Computed values

- Ni3Bi2Se2 (C2/m): r²SCAN optical dielectric constant (real part, 633 nm) 0.06, ε″(633 nm) 19
- BaZn3O4 (Pmn21): r²SCAN density ρ 5.82 g/cm3, decomposition energy ΔEd (compound minus competing phases) 59 meV per atom, cohesive energy per atom 4.12 eV per atom
- Mg3RuO6 (R-3), 300 K: r²SCAN 50% thermal conductivity accumulation frequency at 100 nm grain size 83 1/cm, 90% thermal conductivity accumulation frequency at 100 nm grain size 296 1/cm
- Sc2WRu3 (Cmmm): r²SCAN optical dielectric constant (real part, 633 nm) 9.9, ε″(633 nm) 34
- Y3MnC4 (Immm), double counting: fixed, bands: pbesol, kelvin: 600: PBEsol+DMFT at 600 K with a fixed double counting magnetic-ion PDOS normalized to the total DOS at the poorer DMFT gap edge (0 when the gap is absent or determined by a wide band) 0.00 %
- Mg4GaGe3 (Pmm2): r²SCAN interband contribution to ε2 at 3 eV 37, interband contribution to ε2 at 5 eV 6.5
- BaMgSi (Pnma): HSE06 formation energy from the elements -0.40 eV per atom
- Mg2CrSbO6 (P21/m): r²SCAN+U μ_Cr 2.45 Bohr magnetons
- Ga2S3 (R-3m), at 1.5 GPa: r²SCAN+D3(BJ) computed Eg 0.34 eV; vs measured: Ga2S3 (α) at ambient pressure: optical gap = 3.42 eV (77 K)
- La3YO6 (R-3), Cl_O defect, Wyckoff position 18f (0.03, 0.21, 0.41): r²SCAN with HSE06 band edges transition level ε(+1/0) measured from the VBM 4.77 eV, transition level ε(+1/0) measured down from the CBM 0.61 eV
- AuCrS4 (P2/m): r²SCAN closest S–S contact distance 2.10 Å, minimum gold–sulfur bond distance d_min 2.37 Å, minimum chromium–sulfur bond distance d_min 2.41 Å
- TaN (11-20) (P-6m2) on top of Ca3VN3 (010): r²SCAN+rVV10 (remark: this method failed a lab check: work of separation) interface separation energy 2.41 J/m2